DFT results

Q: What does GGA-PBEsol give for the lead cadmium tin sulfide Pb$_{3}$CdSn$_{2}$S$_{6}$ (space group P-1, #2)?
A: The unit-cell parameter a is 4.101 Å, the b lattice parameter is 8.195 Å and the c-axis length is 9.132 Å.

Q: What does r²SCAN give for NiRhAs (space group P4/nmm)?
A: The net spin moment is 0.00 μB per atom.

Task: estimate the r²SCAN result for yttrium scandate (space group R3c, #161).
Answer: theoretical density 4.71 g cm⁻³, formation energy ΔE$_{cp}$ relative to the most competing phases 36 meV/atom and cohesive energy of the solid 7.17 eV atom⁻¹
As measured, YScO3 (perovskite, Pnma) has a density of 4.931 g/cm³ (from unit-cell volume).

Task: estimate the r2SCAN+U result for lanthanum titanium trioxide (space group R-3c, #167).
Answer: elastic stiffness C11 319 GPa, elastic stiffness C12 153 GPa, elastic stiffness C13 107 GPa, elastic stiffness C33 262 GPa, elastic stiffness C44 49.5 GPa and elastic stiffness C14 1.9 GPa